DFT results

[r2SCAN] In6 Pd1 in P4/mmm, No. 123: interband ε2 (3 eV) = 5.0, interband ε2 (5 eV) = 2.5
[r2SCAN+rVV10] AgZr4Se8 in R-3m: interband ε2 (0.5 eV) = 0.44, interband ε2 (0.75 eV) = 0.23, interband ε2 (1 eV) = 0.10, interband ε2 (1.25 eV) = 0.28, interband ε2 (1.5 eV) = 2.8, interband ε2 (2 eV) = 12
[r2SCAN] Sc2NiCu in Fm-3m: interband ε2 (0.5 eV) = 49, interband ε2 (0.75 eV) = 18, interband ε2 (1 eV) = 10, interband ε2 (1.25 eV) = 5.3, interband ε2 (1.5 eV) = 4.5, interband ε2 (2 eV) = 7.2
[r2SCAN] Cu5 Pt3 in C2/m, No. 12: interband ε2 (0.5 eV) = 73, interband ε2 (0.75 eV) = 38, interband ε2 (1 eV) = 29, interband ε2 (1.25 eV) = 25, interband ε2 (1.5 eV) = 22, interband ε2 (2 eV) = 18
[r2SCAN] Au2 Ir1 Y3 in P4/mmm, No. 123: interband ε2 (0.5 eV) = 68, interband ε2 (0.75 eV) = 33, interband ε2 (1 eV) = 21, interband ε2 (1.25 eV) = 10, interband ε2 (1.5 eV) = 6.5, interband ε2 (2 eV) = 6.8
[r2SCAN] Zn6P5 in R-3c: interband ε2 (3 eV) = 14, interband ε2 (5 eV) = 13
[r2SCAN+rVV10] Ba6 Br2 S3 Se1 in C2/m, No. 12: interband ε2 (0.5 eV) = 0.70, interband ε2 (0.75 eV) = 0.63, interband ε2 (1 eV) = 0.62, interband ε2 (1.25 eV) = 0.47, interband ε2 (1.5 eV) = 0.29, interband ε2 (2 eV) = 0.17
[r2SCAN] Pd1 Pt2 Ru1 in P4/mmm, No. 123: interband ε2 (0.5 eV) = 185, interband ε2 (0.75 eV) = 132, interband ε2 (1 eV) = 92, interband ε2 (1.25 eV) = 61, interband ε2 (1.5 eV) = 40, interband ε2 (2 eV) = 26